Computed values

DFT-r2SCAN run on Cu2In2SiS6 (No. 9) finished: mean Bader basin volume (Cu) = 14.2 Å³, mean Bader basin volume (In) = 17.9 Å³, mean Bader basin volume (Si) = 5.2 Å³, mean Bader basin volume (S) = 26.5 Å³
DFT-r2SCAN run on intermetallic Ca2IrZn7 (No. 115) finished: mean Bader basin volume (Ca) = 14.0 Å³, mean Bader basin volume (Ir) = 25.2 Å³, mean Bader basin volume (Zn) = 18.1 Å³
DFT-r2SCAN run on Zr6As2S (No. 12) finished: mean Bader basin volume (Zr) = 18.5 Å³, mean Bader basin volume (As) = 24.8 Å³, mean Bader basin volume (S) = 20.3 Å³
DFT-r2SCAN run on intermetallic BaIr2Sn2 (No. 139) finished: mean Bader basin volume (Ba) = 24.2 Å³, mean Bader basin volume (Ir) = 25.8 Å³, mean Bader basin volume (Sn) = 20.4 Å³
DFT-r2SCAN run on BiHfSbO6 (P-31c) finished: mean Bader basin volume (Bi) = 18.2 Å³, mean Bader basin volume (Hf) = 10.1 Å³, mean Bader basin volume (Sb) = 9.0 Å³, mean Bader basin volume (O) = 14.5 Å³
DFT-r2SCAN run on MgZrAu2 (Fm-3m) finished: mean Bader basin volume (Mg) = 5.8 Å³, mean Bader basin volume (Zr) = 14.0 Å³, mean Bader basin volume (Au) = 27.5 Å³
DFT-r2SCAN run on KNaPrTaO5 (No. 129) finished: mean Bader basin volume (K) = 20.2 Å³, mean Bader basin volume (Na) = 8.2 Å³, mean Bader basin volume (Pr) = 16.8 Å³, mean Bader basin volume (Ta) = 10.5 Å³, mean Bader basin volume (O) = 16.4 Å³
DFT-r2SCAN run on Nb3PTe3 (No. 176) finished: mean Bader basin volume (Nb) = 15.1 Å³, mean Bader basin volume (P) = 20.2 Å³, mean Bader basin volume (Te) = 32.1 Å³
DFT-r2SCAN run on Sc6NiRh2 (Fmmm) finished: mean Bader basin volume (Sc) = 14.5 Å³, mean Bader basin volume (Ni) = 24.5 Å³, mean Bader basin volume (Rh) = 29.3 Å³
DFT-r2SCAN run on intermetallic MoPt2 (No. 71) finished: mean Bader basin volume (Mo) = 12.6 Å³, mean Bader basin volume (Pt) = 16.4 Å³
DFT-r2SCAN run on strontium ruthenium silicide SrRuSi (No. 129) finished: mean Bader basin volume (Sr) = 25.8 Å³, mean Bader basin volume (Ru) = 20.9 Å³, mean Bader basin volume (Si) = 29.9 Å³